Computed values

r2SCAN+rVV10 gives Y8CuTe4Se3 (R-3m) a volume-normalized absorption cross section of a small nanosphere in water (400–700 nm) of 21 μm²/μm³ and a volume-normalized absorption cross section of a small nanosphere in water (700–1350 nm) of 13 μm²/μm³.
r2SCAN+rVV10 gives Sc1 Se8 Sr3 Y3 (R-3m, No. 166) a shear elastic modulus of 35.8 GPa, a tensile modulus of 88.9 GPa, a Poisson ratio of 0.24, a theoretical density of 4.86 g cm⁻³, a bulk modulus of 57.6 GPa and an AU of 1.0.
r2SCAN gives N20 Ti11 (P4/mmm, No. 123) a formation energy of -1.3 eV/atom.
r2SCAN+rVV10 with HSE06 band edges predicts that monoclinic Al2O3(100) covered by NbAs(103) (remark: this method failed a lab check: a barrier's change between two metals on one substrate) has a barrier height ΦBn of 3.52 eV and a barrier height ΦBp of 3.12 eV.
r2SCAN predicts that C4 Pd1 Sc3 (Immm, No. 71) has a 3d orbital population per Sc atom (occupied states) of 1.8, a centroid of the occupied Sc 3d PDOS (EF = 0) of -3.15 eV, a 4d orbital population per Pd atom (occupied states) of 8.8, a centroid of the occupied Pd 4d PDOS (EF = 0) of -4.60 eV, a 2p orbital population per C atom (occupied states) of 3.3 and a centroid of the occupied C 2p PDOS (EF = 0) of -4.66 eV.
r2SCAN with HSE06 band edges gives the point defect Cu_Zn in zinc sulphide (P3m1, No. 156) (site 1b at 1/3 2/3 0.75, in the growth that favours it most) (remark: further charges may be stable) an energy of formation for net charge 0 with the electron chemical potential at the VBM of 0.55 eV and an energy of formation for net charge -1 with the electron chemical potential at the VBM of 1.75 eV.
r2SCAN+rVV10 gives monolayer MoSe2 on Al(110) an energy per unit area to separate the interface into unrelaxed slabs of 0.546 J/m², an interface distance d of 2.678 Å and a work function Φ of the contact of 4.094 eV.
r2SCAN predicts that Ag1 Ga2 Mg2 (P4/mbm, No. 127) has a volume-normalized absorption cross section of a small nanosphere in water (400–700 nm) of 11 μm²/μm³ and a volume-normalized absorption cross section of a small nanosphere in water (700–1350 nm) of 3.3 μm²/μm³.
r2SCAN gives B1 Hf2 Se1 (R-3m, No. 166) an average QTAIM charge of Hf of 1.76 e, an average QTAIM charge of B of -2.21 e and an average QTAIM charge of Se of -1.31 e.
r2SCAN gives Fe3 Ga1 (I4/mmm, No. 139) an ε″ (interband, 0.5 eV) of 42, an ε″ (interband, 0.75 eV) of 22, an ε″ (interband, 1 eV) of 18, an ε″ (interband, 1.25 eV) of 17, an ε″ (interband, 1.5 eV) of 19 and an ε″ (interband, 2 eV) of 17.
r2SCAN gives Co4 Fe3 Mn1 (P4/mmm, No. 123) a density of states at the Fermi level of 0.17 per eV per atom.
r2SCAN+D3(BJ) gives Cl6 H1 Pd1 (C2/m, No. 12) a cell volume per atom of 21 Å³/atom.
r2SCAN+rVV10 predicts that glassy aluminum silicon titanium oxide (Al0.79Si0.16Ti0.05O1.605) (remark: a learned potential made the glass) has a vibrational specific heat (harmonic, T = 500 K) of 0.992 kJ/(kg K) and a vibrational specific heat (harmonic, T = 600 K) of 1.05 kJ/(kg K).
r2SCAN predicts that the (110) surface of Sm9Ga4 (I4/m) (ending in Ga over Sm and Sm) has an electron work function of 3.1 eV.
r2SCAN+rVV10 gives a (10-1) slab of Ba2 Se2 Sn1 Te2 (P21/m, No. 11) (terminated by Ba over Te) a surface relaxation Δz of the outer Ba atoms (relative to the slab center, outward positive) of -0.25 Å.
HSE06 predicts that magnesium sulphate (Pnma, No. 62) has a calculated band gap of 7.8 eV.
r2SCAN gives V2 W1 Zn1 (P4/mmm, No. 123) (remark: metallic, and in good metals electrons carry most of the heat) a K/μ of 1.65, a longitudinal sound velocity of 5.46 km s⁻¹, a S-wave velocity VS of 3.16 km s⁻¹, an average sound velocity of 3.51 km s⁻¹, a ΘD of 431 K and a minimum lattice contribution to the thermal conductivity of 1.1 W/(m·K).
r2SCAN + SOC predicts that holes in ScWN3 (R3c) has a Seebeck coefficient (1e+18 cm⁻³ doping, 300 K) of 783 μV K⁻¹, a Seebeck coefficient (1e+19 cm⁻³ doping, 300 K) of 585 μV K⁻¹, a Seebeck coefficient (1e+20 cm⁻³ doping, 300 K) of 387 μV K⁻¹ and a Seebeck coefficient (1e+21 cm⁻³ doping, 300 K) of 198 μV K⁻¹.
r2SCAN gives Ca2 Co1 N1 Zn1 (P4/mmm, No. 123) a net spin moment of 0.0 μB/atom.
r2SCAN predicts that B1 Pt3 Y1 (P4mm, No. 99) has an ε″ (interband, 0.5 eV) of 11, an ε″ (interband, 0.75 eV) of 29, an ε″ (interband, 1 eV) of 30, an ε″ (interband, 1.25 eV) of 29, an ε″ (interband, 1.5 eV) of 34 and an ε″ (interband, 2 eV) of 35.
r2SCAN+U gives NiTiO3 (R3c) a theoretical density of 5.08 g cm⁻³ and a ΔE vs. competing phases of 10 meV per atom. In experiments on NiTiO3 (hexagonal, R-3), the density is 5 g/cm³ (298 K).
LDA predicts that C1 Cu1 Mn1 Sc2 (P4/mmm, No. 123) (remark: not the ground state; doubtful; without LO-TO splitting) has a top zone-centre optical mode of 842 cm-1.
vdW-DF3-opt2 predicts that methane (I-43m, No. 217) (at 1 GPa) (remark: doubtful: the pseudopotential, basis or grid may have caused an error) has a lowest optical phonon frequency at Γ (imaginary shown as negative) of 214.6 cm-1.
r2SCAN predicts that anhydrite III (calcium sulphate) (P6222, No. 180) (at 600 K) has a lattice contribution to the thermal conductivity parallel to a of 1.3 W/(m·K), a lattice thermal conductivity along the b axis of 1.3 W/(m·K) and a c-axis lattice thermal conductivity of 1.9 W/(m·K).